DFT results

We ran r2SCAN meta-GGA on Al4NiTm in Cmcm, No. 63 and found that its unit cell volume is 400.6 Å³ and its number of atoms in the cell is 24. We ran r²SCAN+rVV10 on Cs3F9Sb2 in P-3m1, No. 164 and found that its unit cell volume is 316.4 Å³, its number of atoms in the cell is 14 and its volume per atom is 22.60 Å³. When HLiPd in P4/mmm, No. 123 is calculated with r2SCAN meta-GGA, the unit cell volume is 30.27 Å³, the number of formula units Z is 1 and the volume per atom is 10.09 Å³. We ran r²SCAN+rVV10 on Ir2O5Sr in P42/mnm, No. 136 and found that its unit cell volume (32 atoms) is 390.4 Å³. We ran HSE06+D3 on InS3Si in P-31m, No. 162 and found that its unit cell volume is 207.8 Å³, its number of formula units Z is 2 and its volume per atom is 20.78 Å³. When HfAs2 in Pnma is calculated with r2SCAN meta-GGA, the unit cell volume (12 atoms) is 225.6 Å³. When O8Si3Ti in Cmmm, No. 65 is calculated with TM, the unit cell volume is 204.6 Å³ and the number of atoms in the cell is 24. When Ag2AsBa2Sb in P-6m2, No. 187 is calculated with r2SCAN meta-GGA, the unit cell volume is 179.2 Å³, the number of atoms in the cell is 6 and the volume per atom is 29.87 Å³. When aurous iodide in F-43m, No. 216 is calculated with r²SCAN+rVV10, the unit cell volume is 263.3 Å³ and the number of atoms in the cell is 8. We ran r2SCAN meta-GGA on Sr3Pd2Cu2Ge4 in Immm and found that its unit cell volume is 474.3 Å³ and its number of formula units Z is 2. We ran r2SCAN meta-GGA on LiO6SbSr3 in R-3c, No. 167 and found that its unit cell volume (hexagonal axes) is 929.3 Å³ and its number of formula units Z is 6. When Zn4(O2)(SeO4)3 in I-4 is calculated with HSE06 hybrid DFT, the unit cell volume is 703.9 Å³ and the number of formula units Z is 2. We ran DFT (PBEsol) on Ga2LaRu2 in I4/mmm, No. 139 and found that its unit cell volume (10 atoms) is 183.2 Å³. We ran GFN1-xTB (tight binding) on MoNbS8W2 in Pmm2, No. 25 and found that its unit cell volume (Z = 1) is 203.9 Å³. When M-diniobium pentoxide is calculated with r2SCAN meta-GGA, the unit cell volume (Z = 16) is 1591 Å³. We ran r2SCAN meta-GGA on AuBa2Sr in Pmmn, No. 59 and found that its unit cell volume is 384.6 Å³, its number of atoms in the cell is 8 and its volume per atom is 48.07 Å³. When AuGaZn in F-43m, No. 216 is calculated with DFT-LDA, the unit cell volume is 212.0 Å³ and the number of formula units Z is 4. We ran MACE-MPA-0 (machine-learned potential) on GeHf3O8 in Amm2, No. 38 and found that its unit cell volume is 266.0 Å³ and its number of atoms in the cell is 24. When ordered Hf0.75Zr0.25O2 in P-4m2, No. 115 is calculated with r2SCAN meta-GGA, the unit cell volume (12 atoms) is 132.3 Å³. When Ge6SSe2Te3 in C2/m, No. 12 is calculated with PET-OMat-S (machine-learned potential), the unit cell volume (Z = 2) is 587.1 Å³. We ran PET-OMAD-S (machine-learned potential) on Be2Cd3STe4 in R3m and found that its unit cell volume (hexagonal axes) is 822.7 Å³ and its number of atoms in the cell is 30. When Cs6Pb5InBr18 in P-1 is calculated with HSEsol, the unit cell volume (60 atoms) is 2332 Å³ and the volume per atom is 38.86 Å³. We ran DFT (PBEsol) on FeMn8RuTi10 in I4/mmm, No. 139 and found that its unit cell volume (40 atoms) is 515.7 Å³. We ran r2SCAN meta-GGA on MgMn4Se2Te3 in I-4m2, No. 119 and found that its unit cell volume (20 atoms) is 593.9 Å³. We ran r2SCAN meta-GGA on AlK6O3 in P-1, No. 2 and found that its unit cell volume (20 atoms) is 789.6 Å³. When K3Te8Y3Zr in R-3m, No. 166 is calculated with r²SCAN+rVV10, the unit cell volume (hexagonal axes) is 1632 Å³ and the number of formula units Z is 3. We ran mBEEF on BaK4Se2SnTe2 in Pm, No. 6 and found that its unit cell volume (Z = 1) is 448.6 Å³ and its volume per atom is 44.86 Å³. When AgCu2Sn in F-43m, No. 216 is calculated with optB88-vdW, the unit cell volume (Z = 4) is 267.0 Å³ and the volume per atom is 16.69 Å³. When magnesium formate dihydrate in P21/c, No. 14 is calculated with r²SCAN+rVV10, the unit cell volume is 548.4 Å³ and the number of formula units Z is 4. When ordered Si0.5Ge0.5O2 in Pmn21, No. 31 is calculated with rigid-ion Morse (force field), the unit cell volume is 106.4 Å³ and the number of atoms in the cell is 12. When Ge3Pd4Sr2Zn in P-4m2, No. 115 is calculated with OFR2, the unit cell volume (Z = 1) is 193.4 Å³. When Cu2BiScSe4 in Fmm2 is calculated with r2SCAN meta-GGA, the unit cell volume (Z = 4) is 831.4 Å³.